First-principles data

formula	symmetry	method	remark	result
Ti<sub>3</sub>B<sub>4</sub>	Immm	r2SCAN meta-GGA	-	net moment per formula unit 0.00 μB
Na<sub>2</sub>Ir<sub>3</sub>PdB<sub>4</sub>	C2	r2SCAN meta-GGA	-	net moment 0.00 μB/formula unit
NaBa<sub>2</sub>IrO<sub>6</sub>	Fm-3m	r2SCAN meta-GGA	-	total spin moment 0.00 μB per formula unit
LaAcBr<sub>6</sub>	P-6	r2SCAN+rVV10	-	magnetic moment 0.00 μB per formula unit
FrFeF<sub>4</sub>	Pmma	r2SCAN+U	-	total spin moment per formula unit 0.00 μB
Sc<sub>2</sub>FeVO<sub>6</sub>	R3	r2SCAN meta-GGA	another spin order may be lower	total magnetic moment per formula unit 6.22 μB
CsCl-type PdIn	-	DFT (PBEsol)	-	net magnetic moment 0.00 μB per formula unit
ScTaN<sub>2</sub>	P6<sub>3</sub>/mmc	r2SCAN meta-GGA	-	total magnetic moment 0.00 μB per formula unit
antiperovskite Sc<sub>3</sub>AlC	Pm-3m	r2SCAN meta-GGA	-	magnetic moment 0.00 μB/formula unit
HfVFe	Amm2	r2SCAN meta-GGA	-	magnetic moment 0.8 μB per formula unit
Ni<sub>3</sub>Be<sub>2</sub>	P4/mmm	r2SCAN meta-GGA	the magnetic order is undecided	total magnetic moment per formula unit 0.66 Bohr magnetons
Na<sub>3</sub>Cu<sub>26</sub>	P4/mmm	r2SCAN+rVV10	-	total spin moment per formula unit 0.00 μB
Li<sub>2</sub>CeN<sub>2</sub>	P-3m1	HSE06 hybrid DFT	-	magnetic moment 0.00 μB/formula unit
Na<sub>6</sub>Nb<sub>5</sub>SbF<sub>36</sub>	P1	optB86b-vdW	-	total magnetic moment per formula unit 0.00 μB
Ag<sub>8</sub>Cu<sub>8</sub>Hg<sub>8</sub>FeGe<sub>7</sub>S<sub>32</sub>	I-4	r2SCAN meta-GGA	-	total spin moment per formula unit 4.00 μB
NaH	Fm-3m	r2SCAN meta-GGA	-	net magnetic moment 0.00 μB/formula unit
Nb<sub>5</sub>N<sub>6</sub>	P3<sub>1</sub>12	r2SCAN meta-GGA	-	M<sub>tot</sub> 0.00 μB per formula unit
Sr<sub>3</sub>Nd<sub>8</sub>Ni<sub>8</sub>Sb<sub>8</sub>Te<sub>3</sub>	Imm2	r2SCAN+rVV10	4f moments left out	net magnetic moment 0.00 μB per formula unit
WCrSn	P4/nmm	r2SCAN meta-GGA	-	total magnetic moment per formula unit 0.00 Bohr magnetons
LiSrCuCl3F3	P1	r2SCAN+D4	not the ground state	magnetic moment 2.00 μB/formula unit
Ni2FeGa	Fm-3m	r2SCAN meta-GGA	-	magnetic moment 3.75 μB per formula unit
KYFeCl6	P312	r2SCAN meta-GGA	another spin order may be lower	total spin moment per formula unit 4.00 μB
K<sub>2</sub>SeS<sub>4</sub>	C2/c	r2SCAN meta-GGA	-	total spin moment 0.00 μB per formula unit
Sc2MnRh5C2	P4/mbm	DFT (PBE)	another spin order may be lower	magnetic moment 4.44 μB/formula unit